Computed values

compound  symmetry  system  functional  E_form (EF at midgap) [eV]
CaCrO4  I41/amd  interstitial H, in the growth that favours it most  r2SCAN with HSE06 band edges  0.11